DFT results

With r2SCAN shifted to the HSE06 gap, we obtain for Al5P3S3 in Pmm2, No. 25 a computed onset above band gap of 1.46 eV, an onset of direct absorption at 10 per μm of 4.41 eV, a direct absorption at 589 nm of 0.00 per μm and an efficiency of an ideal solar cell 0.5 μm thick by direct absorption of 0.4 %.

With DFT (r2SCAN), we obtain for rutile SnO2 a density of 6.90 g/cm³, an energy above competing phases of -514 meV/atom and a cohesive energy of 4.85 eV/atom. As measured, it has a density of 6950 kg/m³ (tetragonal, 293 K) and a cohesive energy of 330 kcal/mol (rutile).

With r2SCAN+rVV10, we obtain for K2PmHoTe4 in P2/m, No. 10 a distance to the next valence band of 0.00 eV.

With hybrid DFT (HSE06), we obtain for K4CuP2S8 in P-1, No. 2 a sizes of the largest moments within atomic spheres (Cu) of 0.46 μB.

With DFT (r2SCAN), we obtain for Ti5VC4 in C2/m, No. 12 a mean Bader basin volume (Ti) of 11.6 Å³, a mean Bader basin volume (V) of 7.9 Å³ and a mean Bader basin volume (C) of 12.8 Å³.

With SevenNet-0 (machine-learned potential), we obtain for BaCaOSe in P63mc a lowest optical phonon at the zone centre (negative if imaginary) of 43.06 cm⁻¹.

Calculations on Sn3PtS6Se2 in P3m1, No. 156 (-1.2% strain applied along the [11-20] axis) with r2SCAN+D3(BJ) yield a lattice constant a of 3.666 Å, a lattice constant c of 23.61 Å, a density of 5.488 g/cm³, a mean distance to the nearest neighbour of 2.540 Å, a shortest distance from Sn to its first shell of neighbours of 2.558 Å and a longest distance from Sn to its first shell of neighbours of 2.667 Å.

With DFT (r2SCAN), we obtain for Mg2GaSbO6 in R3, No. 146 (at 600 kelvin) a median free path (heat carriers) of 27 nm, a median speed (heat carriers) of 4.1 km/s and a median lifetime (heat carriers) of 5.8 ps.

With r2SCAN+D3(BJ), we obtain for In3Ga5P8 in P3m1, No. 156 a hole mass (harmonic mean over directions) of 0.319 m_e.

Calculations on melt-quenched amorphous Ge22Sb22Se56 with r2SCAN+rVV10 (remark: a learned potential made the glass) yield a density of 4.883 g/cm³, a Young's modulus of 20.356 GPa, a mean coordination of 2.703, a mean bond length of 2.537 Å and a formation energy of -0.159 eV/atom.

Calculations on Zr6GaAl in P-6m2, No. 187 with DFT (r2SCAN) (remark: metallic, and in good metals electrons carry most of the heat) yield an electronic thermal conductivity by Wiedemann Franz at 300 K of 12 W/(m K), a bulk over shear modulus of 2.22, a longitudinal sound speed of 5.06 km/s, a transverse sound speed of 2.68 km/s, a mean sound speed of 3.00 km/s, a Debye temperature of 324 K and a minimum lattice thermal conductivity of 0.77 W/(m K).

With DFT (r2SCAN), we obtain for InGaO3 in R-3, No. 148 a Frohlich coupling (hole) of 4.0 and a Frohlich coupling (electron) of 0.99.

With hybrid DFT (HSE06), we obtain for LuZrInAl in P4mm, No. 99 an energy of formation of -0.43 eV per atom.

With hybrid DFT (HSE06), we obtain for Sc6SiGeC2 in Fm-3m, No. 225 ((001) biaxial strain, ε = -1.6%) a density of states within about 0.2 eV of the Fermi level of 0.372 states/eV per atom, an energy relative to the unstrained cell of 8.526 meV/atom and a mean in-plane stress, positive in tension of -5.148 GPa.

Calculations on a GaGeAsS(0001) slab in P3m1, No. 156 (S-terminated, with Ga beneath, from the bulk band edges) with hybrid DFT (HSE06) yield a surface electron affinity of 3.64 eV.

Calculations on Ba2AgAu3Sn4 in P-4m2, No. 115 with DFT (r2SCAN) yield a unscreened plasma energy of free electrons of 4.76 eV, a least unscreened plasma energy over polarisations of 3.74 eV, a lowest plasmon of 11.09 eV, a plasmonic quality −ε1/ε2 at 633 nm of 0.26, a sunlight absorbed by an opaque piece of 40 % and a daylight through a 10 nm film of 35 %.

With DFT (r2SCAN), we obtain for the (01-12) surface of Ba3CaNb2O9 in P-3m1 (ending in half a plane of O over BaNb) a computed gap at face of 3.32 eV.

Calculations on wurtzite-derived Mg2SbN3 (temperature: 300) with DFT (r2SCAN) yield a lattice thermal conductivity in its best direction at 300 K by the Boltzmann equation in r2SCAN of 47.18 W/(m K), a mean lattice thermal conductivity with one isotope of each element at 300 K by the Boltzmann equation in r2SCAN of 42.57 W/(m K), a share of the heat-carrying phonons' scattering that is by four-phonon collisions at 300 K by the Boltzmann equation in r2SCAN of 2.4 %, a free path beyond which half of the heat is carried at 300 K by the Boltzmann equation in r2SCAN of 256.3 nm, a lattice thermal conductivity along a at 300 K by the Boltzmann equation in r2SCAN of 36.67 W/(m K) and a lattice thermal conductivity along b at 300 K by the Boltzmann equation in r2SCAN of 39.34 W/(m K).

Calculations on LaAlF6 in R-3m, No. 166 with DFT (r2SCAN) yield a quadrupole coupling size (Al) of 1.54 MHz, a highest NQR line (Al) of 0.462 MHz, a field gradient Vzz (F) of -6.82 ×10²¹ V/m² and a field gradient's asymmetry (F) of 0.74.

Calculations on CsNaCdCl4 in P21/m, No. 11 with r2SCAN+rVV10 yield a mean electron mass of 0.54 electron masses.

Calculations on FeInF6 in R-3, No. 148 (at 300 kelvin) with r2SCAN+U yield a cubic forces at classical thermal displacements percent of harmonic of 21, a four phonon percent of heat carrying phonons scattering of 13 and a tunnelling percent of conductivity of 7.

With DFT (r2SCAN), we obtain for Ru-99 Mossbauer data on Rb2Np3RuO12 in P-1, No. 2 an isomer shift against Ru metal (Ru) of -0.19 mm/s, a quadrupole coupling (Ru) of 0.63 mm/s, a field gradient Vzz (Ru) of 8.19 ×10²¹ V/m² and a field gradient's asymmetry (Ru) of 0.15.

Calculations on a randomly mixed alloy of Ba0.25Ca0.75WO4 in I41/a, No. 88 with hybrid DFT (HSE06) yield a gaps to the conduction edge at other points (zone-boundary point k = (0, 0, 1)) of 5.98 eV, a gaps to the conduction edge at other points (near k = (0.4, 0.37, 1)) of 6.04 eV and a gaps to the conduction edge at other points (near k = (0.3, 0.06, 1)) of 6.13 eV.

Calculations on Zn2VO3(PO4) in Cm, No. 8 with DFT (r2SCAN) yield an electrons per atom (filled shells, Zn 3d) of 9.9, a band centre from the valence band top (filled shells, Zn 3d) of -4.23 eV, an electrons per atom (filled shells, V 3d) of 2.9, a band centre from the valence band top (filled shells, V 3d) of -3.68 eV, an electrons per atom (filled shells, P 3p) of 1.0 and a band centre from the valence band top (filled shells, P 3p) of -5.45 eV.